First-principles data

We ran HSE06+BSE on trigonal AgC2N3 in P3121 (+2.25% shear strain between [0001] and [11-20]) and found that its binding energy of the lowest Q = 0 exciton is 0.634 eV, its photon energy of the first optically allowed exciton resonance is 3.877 eV and its index of refraction n at a wavelength of 589 nm accounting for electron-hole attraction is 2.106.
We ran HSE06+BSE on Mg3ZnSi2O8 in Cm and found that its binding energy of the lowest Q = 0 exciton is 0.672 eV and its index of refraction n at a wavelength of 589 nm accounting for electron-hole attraction is 1.852.
We ran HSE06+BSE on Ba3Zr2SnO9 in P-3m1 and found that its binding energy of the lowest Q = 0 exciton is 0.682 eV, its photon energy of the first optically allowed exciton resonance is 5.110 eV and its index of refraction n at a wavelength of 589 nm accounting for electron-hole attraction is 2.202.
We ran HSE06+BSE on KHBr2 in R-3m (-3.6% uniaxial strain along [1-100], other dimensions held) and found that its binding energy of the lowest Q = 0 exciton is 1.234 eV, its photon energy of the first optically allowed exciton resonance is 4.454 eV and its index of refraction n at a wavelength of 589 nm accounting for electron-hole attraction is 1.806.
We ran HSE06+BSE on K3LaBr6 in C2/m (remark: doubtful) and found that its binding energy of the lowest Q = 0 exciton is 1.889 eV, its photon energy of the first optically allowed exciton resonance is 3.975 eV and its index of refraction n at a wavelength of 589 nm accounting for electron-hole attraction is 1.839.
When HfZrO4 in I-4m2 is calculated with HSE06+BSE, the binding energy of the lowest Q = 0 exciton is 0.589 eV, the photon energy of the first optically allowed exciton resonance is 5.344 eV and the index of refraction n at a wavelength of 589 nm accounting for electron-hole attraction is 2.114.
When SiSSe in Ima2 is calculated with G0W0+BSE, the binding energy of the lowest Q = 0 exciton is 1.052 eV and the index of refraction n at a wavelength of 589 nm accounting for electron-hole attraction is 2.070.
When BaTa2O6 in P-31m (+1.6% biaxial strain in the (0001) plane, other dimensions held) is calculated with HSE06+BSE, the binding energy of the lowest Q = 0 exciton is 1.080 eV, the photon energy of the first optically allowed exciton resonance is 4.765 eV and the index of refraction n at a wavelength of 589 nm accounting for electron-hole attraction is 2.087.
When Li10CuAgO8 in C2/m is calculated with G0W0+BSE, the binding energy of the lowest Q = 0 exciton is 2.400 eV.
When BaSrICl3 in R3m is calculated with HSE06+BSE, the binding energy of the lowest Q = 0 exciton is 0.759 eV, the photon energy of the first optically allowed exciton resonance is 5.101 eV and the index of refraction n at a wavelength of 589 nm accounting for electron-hole attraction is 1.922.
We ran HSE06+BSE on RbHgScF6 in P312 (+1.2% uniaxial strain along [11-20]) and found that its binding energy of the lowest Q = 0 exciton is 2.220 eV, its photon energy of the first optically allowed exciton resonance is 3.184 eV and its index of refraction n at a wavelength of 589 nm accounting for electron-hole attraction is 1.581.
We ran HSE06+BSE on CaIrO3-type MgSiO3 (+2% uniaxial strain along [010]) and found that its binding energy of the lowest Q = 0 exciton is 0.472 eV, its photon energy of the first optically allowed exciton resonance is 6.339 eV and its index of refraction n at a wavelength of 589 nm accounting for electron-hole attraction is 1.812. Experimentally, unstrained MgSiO3 (enstatite (orthorhombic)) has a refractive index of 1.65 (at 589 nm, single value).
We ran HSE06+BSE on Ca2Hf3O8 in C2/m and found that its binding energy of the lowest Q = 0 exciton is 0.802 eV, its photon energy of the first optically allowed exciton resonance is 5.236 eV and its index of refraction n at a wavelength of 589 nm accounting for electron-hole attraction is 2.011.
When Kr in Fm-3m (at 2 GPa) is calculated with HSE06+BSE, the binding energy of the lowest Q = 0 exciton is 1.207 eV, the photon energy of the first optically allowed exciton resonance is 7.644 eV and the index of refraction n at a wavelength of 589 nm accounting for electron-hole attraction is 1.627. When Kr (solid, Fm-3m) at ambient pressure is measured, the exciton binding energy is 1.5 eV (single crystal, n=1 Frenkel exciton) and the refractive index is 1.346 (at 546.1 nm, solid at the triple point).
When SrO3 in Aea2 (+1.5% shear strain between [100] and [010]) is calculated with HSE06+BSE, the binding energy of the lowest Q = 0 exciton is 2.556 eV.
We ran HSE06+BSE on a sheet of LuScS2Br2 in Pmm2 (1 layer) (remark: doubtful) and found that its binding energy of the lowest Q = 0 exciton is 0.904 eV and its photon energy of the first optically allowed exciton resonance is 2.482 eV.
We ran HSE06+BSE on KTlCdSiS4 in I222 and found that its binding energy of the lowest Q = 0 exciton is 0.458 eV, its photon energy of the first optically allowed exciton resonance is 3.376 eV and its index of refraction n at a wavelength of 589 nm accounting for electron-hole attraction is 2.640.
We ran HSE06+BSE on FrK2TaO4 in I-42m and found that its binding energy of the lowest Q = 0 exciton is 0.934 eV and its index of refraction n at a wavelength of 589 nm accounting for electron-hole attraction is 1.752.
When Li2HfF6 in P-31m (at 9 GPa) is calculated with G0W0+BSE, the binding energy of the lowest Q = 0 exciton is 3.029 eV, the photon energy of the first optically allowed exciton resonance is 10.07 eV and the index of refraction n at a wavelength of 589 nm accounting for electron-hole attraction is 1.507.
We ran G0W0+BSE on CdTiSi2O7 in C2 (on the lattice of CdZrSi2O7) and found that its binding energy of the lowest Q = 0 exciton is 1.000 eV, its photon energy of the first optically allowed exciton resonance is 4.241 eV, its optical absorption threshold at 10 per micron is 4.446 eV, its reflectance (589 nm) is 10.99 % and its real part of the complex refractive index at 589 nm is 1.992.
We ran HSE06+BSE on BaMg2P2O8 in P-3 and found that its binding energy of the lowest Q = 0 exciton is 1.179 eV and its index of refraction n at a wavelength of 589 nm accounting for electron-hole attraction is 1.627.
When anatase-type ZrO2 in I41/amd is calculated with HSE06+BSE, the binding energy of the lowest Q = 0 exciton is 0.511 eV, the photon energy of the first optically allowed exciton resonance is 5.219 eV and the index of refraction n at a wavelength of 589 nm accounting for electron-hole attraction is 2.157. In experiments on ZrO2 (phase not stated), the refractive index is 2.1 (at 633 nm).
When Na3MoO3F3 in R3 is calculated with HSE06+BSE, the binding energy of the lowest Q = 0 exciton is 3.562 eV and the photon energy of the first optically allowed exciton resonance is 3.648 eV.
When ZrBr4 in P2/c is calculated with HSE06+BSE, the binding energy of the lowest Q = 0 exciton is 1.533 eV and the photon energy of the first optically allowed exciton resonance is 3.159 eV.